DFT results

Within phonons alone in PBEsol, at 300 K, with spin-orbit coupling, PdPtBe4 in F222 is found to have a resistivity due to phonon scattering at 300 K, calculated with spin-orbit interaction of 16.82 μΩ-cm and an electron mean free path λ at 300 K (with SOC) of 12.6 nm.